Simulation summary

Q: What does DFT (r2SCAN) give for Cu2(AsO4)Cl (P21/m)?
A: The total spin moment is 0.00 μB/formula unit.

Q: What does r2SCAN+rVV10 give for Zr2GeTe2 (#166)?
A: The total magnetic moment is 0.00 μB/formula unit.